First-principles data

When Cs2Bi2V2WO12 (C2/c) is calculated with GGA-PBEsol, the unit cell volume (Z = 4) is 1356 Å³.
When N6Sr6Y2Zr (P-31m) is calculated with r²SCAN, the unit cell volume is 320.1 Å³, the number of atoms in the cell is 15 and the volume per atom is 21.34 Å³.
When As5Cl5N2S8 (P1) is calculated with r²SCAN+D4, the unit cell volume (Z = 1) is 510.0 Å³.
When InOs2Ta (Fm-3m) is calculated with HSE, the unit cell volume (Z = 4) is 256.7 Å³.
We ran r²SCAN on SrCo2NbN3 (P4/nmm) and found that its unit cell volume (14 atoms) is 173.5 Å³.
We ran r²SCAN+rVV10 on Al2MoTe4 (C2/m) and found that its unit cell volume (Z = 12) is 2667 Å³ and its volume per atom is 31.75 Å³.
We ran PET-OMat-S (machine-learned potential) on K2NbO6Ta (P4/mmm) and found that its unit cell volume is 132.0 Å³, its number of atoms in the cell is 10 and its volume per atom is 13.20 Å³.
We ran PET-MAD-S 1.6 (machine-learned potential) on Cu2NbZr3 (P4/mmm) and found that its unit cell volume is 110.0 Å³ and its number of atoms in the cell is 6.
When Bi2FeO6 (Pnnm) is calculated with GGA-PBEsol, the unit cell volume (18 atoms) is 254.8 Å³.
When Cl4PdPtS4 (P-1) is calculated with PET-OMAD-S+D3(BJ) (machine-learned potential), the unit cell volume is 191.7 Å³ and the number of formula units Z is 1.
When 4Hb-Se2Ta is calculated with optB88-vdW, the unit cell volume is 267.5 Å³ and the number of atoms in the cell is 12.
When CsNbF6 (R-3) is calculated with r²SCAN, the unit cell volume (hexagonal axes, 24 atoms) is 433.9 Å³ and the volume per atom is 18.08 Å³.
We ran BEEF-vdW on Pd2PtSe6 (R-3) and found that its unit cell volume (hexagonal axes) is 583.8 Å³, its number of formula units Z is 3 and its volume per atom is 21.62 Å³.
When Mg2AuAg (P4/mmm) is calculated with optB88-vdW, the unit cell volume is 72.79 Å³ and the number of atoms in the cell is 4.
We ran PET-MAD-S 1.6 (machine-learned potential) on ordered In2Se2.5S0.5 (Pm) and found that its unit cell volume (10 atoms) is 270.1 Å³.
We ran HSE on TaFeCoPb (F-43m) and found that its unit cell volume is 248.8 Å³ and its number of atoms in the cell is 16.
When CsLaSe4 (P4/nbm) is calculated with r²SCAN+rVV10, the unit cell volume is 377.3 Å³ and the number of formula units Z is 2.
We ran r²SCAN on IrNi2PtRh4 (P4/mmm) and found that its unit cell volume is 106.7 Å³, its number of formula units Z is 1 and its volume per atom is 13.34 Å³.
We ran r²SCAN+U on F6K3Mo (Fm-3m) and found that its unit cell volume (Z = 4) is 733.6 Å³.
We ran PET-OMAD-S (machine-learned potential) on Al2Ga2PAs3 (Pm) and found that its unit cell volume is 177.1 Å³ and its number of formula units Z is 1.
We ran r²SCAN on Pb3HgTe4 (P-43m) and found that its unit cell volume (8 atoms) is 359.7 Å³.
We ran optB88-vdW on CaGeInRh3 (P-6m2) and found that its unit cell volume (6 atoms) is 113.3 Å³.
When Hf2N2O (I4/mmm) is calculated with GGA-PBEsol, the unit cell volume is 172.3 Å³, the number of formula units Z is 2 and the volume per atom is 17.23 Å³.
We ran r²SCAN on Co4MoRu (F-43m) (remark: doubtful) and found that its unit cell volume (24 atoms) is 288.0 Å³.